Calculations on Zn2SnGeN4 (Pna21) with r2SCAN+rVV10 yield a unit-cell volume of 392.6 Å³ and a number of formula units Z of 4.
Calculations on anti-Ruddlesden-Popper Ca4Sb2O with DFT (PBEsol) yield a cell volume of 349.0 Å³ and a number of atoms in the cell of 14.
With PET-OMAD-S (machine-learned potential), we obtain for tetragonal Nb2TaN3 (I4/mmm) a unit-cell volume of 126.5 Å³ and a number of formula units Z of 2.
Calculations on orthorhombic Pd3FeMn2 (Pmmm) with DFT (PBEsol) (remark: not the ground state) yield a unit cell volume (Z = 1) of 83.55 Å³.
With DFT (PBE), we obtain for trigonal Sn2SbAuTe5 (P3m1) a volume of the unit cell (9 atoms) of 275.8 Å³.
Calculations on L12 In3Y with DFT-LDA yield a cell volume V (4 atoms) of 91.10 Å³.
With HSE06 hybrid DFT, we obtain for rhombohedral Hg2Cd5Te7 (R3m) a volume of the unit cell (hexagonal axes) of 1484 Å³, a number of formula units Z of 3 and a volume per atom of 35.33 Å³.
With r2SCAN+U, we obtain for NaLi2CoF6 (P1) a conventional cell volume (Z = 1) of 105.9 Å³ and a volume per atom of 10.59 Å³.
Calculations on calomel (mercury(I) chloride) with HSEsol yield a cell volume V (8 atoms) of 219.4 Å³ and a volume per atom of 27.43 Å³.
Calculations on cubic Ni2SrF6 (Fm-3m) with r2SCAN+U yield a conventional cell volume (Z = 4) of 491.8 Å³.
Calculations on Fe3CrO6 (R3) with r2SCAN+U yield a conventional cell volume (hexagonal axes) of 300.9 Å³ and a number of atoms in the cell of 30.
With MACE-MPA-0 (machine-learned potential), we obtain for tetragonal CuAu3 (I4/mmm) a unit cell volume of 267.7 Å³ and a number of atoms in the cell of 16.
Calculations on tetragonal BeEuSiO4 (I-4) with r2SCAN meta-GGA yield a unit cell volume of 174.3 Å³ and a number of atoms in the cell of 14.
Calculations on monoclinic MnS6F2 (C2/m) with HSE06+D3 (remark: not the ground state) yield a volume of the conventional unit cell (18 atoms) of 349.8 Å³ and a volume per atom of 19.43 Å³.
With DFT (PBE), we obtain for hexagonal Ni2NdSi (P6_3/mmc) a unit-cell volume of 374.2 Å³ and a number of atoms in the cell of 24.
With HSE06 hybrid DFT, we obtain for monoclinic AgLuF4 (P2_1/m) a conventional cell volume of 156.7 Å³ and a number of formula units Z of 2.
With r2SCAN+rVV10, we obtain for rhombohedral Sb2SeBr (R-3m) a cell volume (hexagonal axes) of 749.0 Å³ and a number of formula units Z of 6.
Calculations on YScSi2O7 (C2) with MACE-MPA-0 (machine-learned potential) yield a volume of the conventional unit cell (22 atoms) of 275.8 Å³ and a volume per atom of 12.53 Å³.
Calculations on orthorhombic Cs2FeO5As (C222_1) with r2SCAN+U yield a unit-cell volume of 813.6 Å³, a number of formula units Z of 4 and a volume per atom of 22.60 Å³.
Calculations on cubic PtSi2 (Fm-3m) with HISS yield a unit cell volume (Z = 4) of 187.5 Å³ and a volume per atom of 15.63 Å³.
Calculations on Zn16TiSi15N32 (P1) with r2SCANh yield a unit cell volume (Z = 1) of 660.5 Å³.
Calculations on VHg (Pm-3m) with r2SCAN meta-GGA (remark: not the ground state; doubtful) yield a volume of the conventional unit cell of 36.67 Å³ and a number of atoms in the cell of 2.
Calculations on trigonal Si2As2O7 (P3) with r2SCAN meta-GGA yield a cell volume of 175.4 Å³ and a number of formula units Z of 1.
With r2SCAN+D3(BJ), we obtain for tetragonal VLiNaKTe4 (I-4) a cell volume (Z = 2) of 532.3 Å³ and a volume per atom of 33.27 Å³.